{"compound": "Sc5AsSe5", "space_group": "C2/m", "system": "(100) surface, 11.4 Å film", "method": "MACE-MPA-0 (machine-learned potential)", "γ_surf [J/m2]": 1.06}
{"compound": "ordered InGaGeTe1.5Se1.5", "space_group": "Amm2", "method": "PBEsol", "electronic density of states near the Fermi level (within about 0.4 eV) [states/eV per atom]": 0.327, "ω_max(Γ) of the simulation cell [cm^-1]": 170.5}
{"compound": "Rb4OCl", "space_group": "C2/c", "method": "r2SCAN+rVV10", "electron occupation of the 4p subshell per rubidium atom": 6.0, "normalized first moment of the occupied Rb 4p projected density of states about E_F [eV]": -12.70, "electron occupation of the 2p subshell per oxygen atom": 5.3, "normalized first moment of the occupied O 2p projected density of states about E_F [eV]": -1.63, "electron occupation of the 3p subshell per chlorine atom": 5.7, "normalized first moment of the occupied Cl 3p projected density of states about E_F [eV]": -5.05}
{"compound": "Ta4ZnC3", "space_group": "P63/mmc", "method": "r²SCAN", "single-crystal elastic constant C11 [GPa]": 504, "single-crystal elastic constant C12 [GPa]": 146, "single-crystal elastic constant C13 [GPa]": 135, "single-crystal elastic constant C33 [GPa]": 378, "single-crystal elastic constant C44 [GPa]": 172}
{"compound": "MoS2/ZrS2 bilayer", "method": "r2SCAN+rVV10 with HSE06 band edges", "remark": "this method failed a lab check: barrier for holes", "band offset VBM(ZrS2) − VBM(MoS2) [eV]": -0.745}
{"compound": "Mg3Pd7As4", "space_group": "C2/m", "method": "r²SCAN", "Pd 4d PDOS at E_F (states/eV/Pd atom)": 0.27, "As 4s PDOS at E_F (states/eV/As atom)": 0.052, "As 4p PDOS at E_F (states/eV/As atom)": 0.53}
{"compound": "Ba2CaTe3", "space_group": "P-3m1", "method": "r2SCAN+rVV10", "vibrational Helmholtz energy A_vib at 50 K [meV/atom]": 16, "vibrational Helmholtz energy A_vib at 100 K [meV/atom]": 8, "vibrational Helmholtz energy A_vib at 200 K [meV/atom]": -22, "vibrational Helmholtz energy A_vib at 298 K [meV/atom]": -65, "vibrational Helmholtz energy A_vib at 600 K [meV/atom]": -241, "vibrational Helmholtz energy A_vib at 1000 K [meV/atom]": -533}
{"compound": "CaHfZn", "space_group": "P4/nmm", "method": "r²SCAN", "atomic volume [Å3/atom]": 24.0}
{"compound": "LaRuZn3", "space_group": "P21/m", "method": "r²SCAN", "ρλ product along the least favorable axis [×10⁻¹⁶ Ω m²]": 38.2}
{"compound": "CdIn4As4Se", "space_group": "R3m", "system": "neutral selenium vacancy, Se-rich", "method": "r2SCAN+rVV10", "formation energy before relaxation [eV]": 3.24, "change in total magnetic moment [Bohr magnetons]": 0.0}
{"compound": "NbPt6Ag", "space_group": "P4/mmm", "method": "r²SCAN", "V_zz at the Nb nucleus [×10²¹ V/m²]": -1.14, "Nb-site field-gradient asymmetry parameter": 0.00, "magnitude of the Nb quadrupole coupling constant [MHz]": 8.81, "highest zero-field quadrupole resonance frequency of the Nb nuclei [MHz]": 1.47, "V_zz at the Ag nucleus [×10²¹ V/m²]": 3.22, "Ag-site field-gradient asymmetry parameter": 0.00}
{"compound": "Ba3SrTa2O9", "space_group": "P-3m1", "system": "+2.4% biaxial strain in the (10-10) plane, other dimensions held", "method": "AM05", "calculated band gap [eV]": 3.45}
{"compound": "Cd7Se6Te", "space_group": "R3m", "method": "B1WC", "calculated minimum direct band gap [eV]": 0.767}
{"compound": "(NH4)2PaF7", "space_group": "P21/c", "system": "(001) surface plane, half a plane of H termination above H", "method": "r2SCAN+rVV10", "lowest empty surface level below the bottom of the conduction band [eV]": 0.10, "mean of the two principal surface stresses (tension positive) [N/m]": 0.2}
{"compound": "ordered Ga0.25Al0.75N", "space_group": "Pm", "system": "free holes", "method": "HSE06+SOC", "peak τ-scaled power factor σS²/τ at 300 K [×10¹⁰ W/(m K² s)]": 15, "peak τ-scaled power factor σS²/τ at 600 K [×10¹⁰ W/(m K² s)]": 42, "peak τ-scaled power factor σS²/τ at 900 K [×10¹⁰ W/(m K² s)]": 65}
{"compound": "ordered Mg0.5Hg0.25Zn0.25Se", "space_group": "I-42m", "system": "antisite magnesium on the zinc sublattice", "method": "DD-RSH-CAM", "remark": "further charges may be stable", "transition level ε(+2/0) measured from the VBM [eV]": 0.26, "transition level ε(+2/0) measured down from the CBM [eV]": 2.50}
{"compound": "MgCdAgCu", "space_group": "F222", "method": "HSE06", "calculated band gap [eV]": 0.00}
{"compound": "NiPd9Cu2", "space_group": "P4/mmm", "method": "r²SCAN", "atomic volume [Å3/atom]": 14.1}
{"compound": "Ag3VSe4", "space_group": "P-43m", "method": "PBEsol+DMFT", "largest persistent d-electron local moment in the paramagnet [Bohr magnetons]": 0.110, "largest instantaneous d-shell magnetic moment [Bohr magnetons]": 1.746}
{"compound": "1L-ZrSe3 supported on Pt3Sn(111)", "method": "r2SCAN+rVV10", "remark": "the sheet didn't stay whole", "unrelaxed work of adhesion [J/m2]": 1.296, "equilibrium interlayer distance d_eq [Å]": 2.622, "contact work function [eV]": 5.027, "vacuum level (VL) shift due to the added sheet [eV]": -0.084}
{"compound": "Ca4As2S", "space_group": "I-42d", "method": "r²SCAN", "maximum TSM electromechanical coupling k² [%]": 3.6, "maximum effective transverse piezoelectric coefficient e_31,f [C m⁻²]": 0.68, "maximum piezoelectric energy-harvesting figure of merit (FOM) [GPa]": 2.4}
{"compound": "C12H32Cl2MgN4O6", "space_group": "P-1", "method": "r2SCAN+rVV10", "V_zz at the Mg nucleus [×10²¹ V/m²]": 0.54, "Mg-site field-gradient asymmetry parameter": 0.86, "magnitude of the Mg quadrupole coupling constant [MHz]": 2.59, "highest zero-field quadrupole resonance frequency of the Mg nuclei [MHz]": 0.701, "V_zz at the Cl nucleus [×10²¹ V/m²]": -2.40, "Cl-site field-gradient asymmetry parameter": 0.59}
{"compound": "amorphous Si76La24 oxide", "method": "r2SCAN+rVV10", "remark": "a learned potential made the glass; this method failed its lab check; its conductivities tend to be low", "k_AF (T = 600 K) [W/m-K]": 0.823}
{"compound": "Ba2YAlO5", "space_group": "P21/m", "method": "r²SCAN", "shear modulus μ [GPa]": 54, "modulus of elasticity in tension [GPa]": 133}